K₂VOF₅ [Cm]; DFT-r2SCAN; electron density of states mass: 41 m_e; effective density of conduction states at 300 K: 6.6e+21 per cm³; distance to the next conduction band: 0.91 eV; hole density of states mass: 35 m_e; effective density of valence states at 300 K: 5.2e+21 per cm³; distance to the next valence band: 0.01 eV
TiVP2 [P-3m1]; DFT-r2SCAN; shear modulus: 89.6 GPa; Young's modulus: 217 GPa; Poisson ratio: 0.21; density: 4.41 g/cm³; hydrostatic bulk modulus: 121 GPa; universal anisotropy index: 1.3
Ga4SnO8 [C2/m], electrons; HSE06 + SOC; Seebeck coefficient at 300 K (doping 1e+18 per cm³): -333 μV/K; Seebeck coefficient at 300 K (doping 1e+19 per cm³): -151 μV/K; Seebeck coefficient at 300 K (doping 1e+20 per cm³): -41 μV/K
NaBiSe₂ [R3̄m]; DFT-HSE06; theoretical band gap: 1.70 eV
Ba₃N(213̄0) surface [P6₃/mcm], outermost layer Ba, subsurface Ba, Ba and 2 N; r2SCAN+rVV10; tensile surface stress averaged over directions: 0.2 N/m
FeSi-type RuSi [P213]; DFT-r2SCAN; volume: 13.0 Å³/atom
C₁₁H₁₄BrKN₄O₂Pt [C2/m]; r2SCAN+rVV10 (remark: elastically unstable); elastic constant (C46): 2.1 GPa
Au₂Te₂Se [C2/m]; BEEF-vdW (remark: doubtful: the cells may differ in a second way, such as a distortion that only some of them made, so their differences needn't come from the stated change); volume: 25.1 Å³/atom
Sr₂Ag₃Au(201̄) surface [Cm], outermost layer Au, subsurface SrAg; DFT-r2SCAN; work function: 3.25 eV
CsN₂H₅S₂O₆ [P2₁2₁2₁]; r2SCAN+rVV10 shifted to the HSE06 gap; refractive index at long wavelengths: 1.57; electronic permittivity: 2.48; refractive index at 589 nm: 1.59; birefringence at long wavelengths: 0.029; birefringence at 589 nm: 0.030; Abbe number: 78
KPr(SO4)2 [P-1], (010) surface, ending in O over O and K, from the bulk band edges; DFT-r2SCAN (remark: 4f levels left out); surface ionization energy: 7.56 eV
Cs₃EuP₂S₈ [P2₁], europium-151 Mössbauer spectra; r2SCAN+rVV10; isomer shift against EuF3 (Eu): -4.9 mm/s